DFT results

YAgIn (P-62m); r²SCAN; colour CIELAB (L*): 77; colour CIELAB (a*): 4; colour CIELAB (b*): 5; colour CIELAB (C*): 6
IrSnBi (F-43m); r²SCAN; interband ε2 (0.5 eV): 50; interband ε2 (0.75 eV): 17; interband ε2 (1 eV): 17; interband ε2 (1.25 eV): 20; interband ε2 (1.5 eV): 25; interband ε2 (2 eV): 19
zinc orthotitanate (P4322); r²SCAN; rms displacement at 298 K (Zn, c): 0.082 Å; rms displacement at 298 K (Zn, perpendicular to c): 0.082 Å; rms displacement at 298 K (Ti, c): 0.077 Å; rms displacement at 298 K (Ti, perpendicular to c): 0.076 Å; rms displacement at 298 K (O, c): 0.076 Å; rms displacement at 298 K (O, perpendicular to c): 0.076 Å
ZrP2O6F2 (P-3m1); r2SCAN and r2SCAN+rVV10; highest polar longitudinal frequency: 1291 cm-1
Zn(0001) on LiTaO3(10−10); r2SCAN+rVV10; spacing: 2.52 Å
LuCuO3 (Pnma); r²SCAN; formation energy: -2.24 eV/atom
Hf2NbRh (P4/mmm); r²SCAN; unscreened plasma energy of free electrons: 5.47 eV; least unscreened plasma energy over polarisations: 5.08 eV; lowest plasmon: 13.14 eV; plasmonic quality −ε1/ε2 at 633 nm: 0.27; sunlight absorbed by an opaque piece: 35 %; daylight through a 10 nm film: 22 %
BiGa2Al(BO3)4 (C2); r²SCAN; largest Pockels coefficient: 1.42 pm/V; largest n3r: 10.4 pm/V; largest n3r over the permittivity along the field: 0.87 pm/V
rutile titania, diffusion of interstitial Ag, +2 charge state, unpaired electrons: 1; RPA+ on r2SCAN's orbitals (remark: The test that the top is a first-order saddle didn't settle; this method missed its lab check); migration barrier (along [0 0 1]): 0.38 eV
LaFeGe3 (I4mm), -1.5% (001) biaxial strain; HSE (remark: without LO-TO splitting); highest zone-center phonon: 323 cm-1
InPb on amorphous ZrO2; r2SCAN with HSE06 band edges (remark: a learned potential made the glass; doubtful); hole barrier: 3.878 eV
RhAu2Al6 (I4/mmm), temperature: melting, phases: both; ab initio molecular dynamics (r2SCAN, at a learned potential's melting point); volume of the crystal at the calculated melting point, by ab initio dynamics: 18.38 Å³ per atom